DFT results

* B1 rubidium bromide: SevenNet-0+D3(BJ) (machine-learned potential) cell volume V (8 atoms) 326.5 Å³
* ordered BaRu2As1.5P0.5 (space group Amm2): DFT-PBEsol conventional cell volume (20 atoms) 406.8 Å³, volume per atom 20.34 Å³
* KBiO2 (space group P4mm): PBE+D3(BJ) cell volume 70.28 Å³, number of formula units Z 1
* NbCrGe (space group P-62m): DFT-PBEsol cell volume V (Z = 3) 128.8 Å³
* CdSn4S5 (space group R-3m): MACE-MPA-0 (machine-learned potential) unit cell volume (hexagonal axes) 726.6 Å³, number of formula units Z 3, volume per atom 24.22 Å³
* La3Al4Ge2 (space group C2/m): DFT-r2SCAN cell volume V (Z = 2) 437.4 Å³
* Cd8 Pb1 (space group I4/mmm): DFT-HSE06 cell volume V 423.0 Å³, number of atoms in the cell 18
* Ba2VO3(PO4) (space group Cm): DFT-r2SCAN volume of the unit cell (Z = 2) 384.8 Å³